DFT results

crystal & space group & case & method & remark & result \\
\hline
BaZn$_{2}$(AsO$_{4}$)$_{2}$ & R$\bar{3}$, No. 148 & absolute temperature 600 K & r²SCAN & - & frequency below which heat is carried (50%) 52 cm-1; frequency below which heat is carried (90%) 224 cm-1 \\
Ag$_{2}$HgZn$_{2}$ & I4mm, No. 107 & - & r2SCAN+rVV10 & - & spin polarisation of the current, negative for the minority spin 0.00 %; root-mean-square Fermi velocity 14.05 10⁵ m/s; lowest plasma frequency of any direction 8.00 eV; resistivity times mean free path 10.3 10⁻¹⁶ Ω m²; resistivity times mean free path, along the best axis 10.0 10⁻¹⁶ Ω m²; resistivity times mean free path, along the worst axis 11.1 10⁻¹⁶ Ω m² \\
AgCuAl$_{2}$Te$_{4}$ & I$\bar{4}$, No. 82 & absolute temperature 300 K & r2SCAN+rVV10 & - & lattice thermal conductivity within one 100 nm grain (a) 2.1 W/(m K); lattice thermal conductivity within one 100 nm grain (b) 2.1 W/(m K); lattice thermal conductivity within one 100 nm grain (c) 1.6 W/(m K) \\
Ca$_{2}$Ni$_{2}$Sn & C2/c, No. 15 & - & r²SCAN & - & field gradient Vzz (Ca) 2.62 ×10²¹ V/m²; field gradient's asymmetry (Ca) 0.76; quadrupole coupling size (Ca) 2.58 MHz; highest NQR line (Ca) 0.519 MHz; field gradient Vzz (Ni) 1.20 ×10²¹ V/m²; field gradient's asymmetry (Ni) 0.27 \\
YZrN$_{2}$ & R$\bar{3}$m, No. 166 & - & r²SCAN & - & volume 13.1 Å³ per atom \\
KDyS2 & R-3m & Co dopant on a Dy site & r2SCAN+rVV10 with HSE06 band edges & further charges may be stable & emission width at 300 K (electron capture at charge +1) 0.34 eV \\
InSe(0001) (P6$_{3}$/mmc)/AlGaN$_{2}$(010) (Pmc2$_{1}$) [wurtzite (10-10)] & - & - & r2SCAN+rVV10 with HSE06 band edges & - & valence offset (film less substrate) 0.818 eV; conduction offset (film less substrate) -2.45 eV \\
SrCuAsF$_{7}$ & P2$_{1}$/m, No. 11 & - & r²SCAN & - & net moment 0.00 μB per atom \\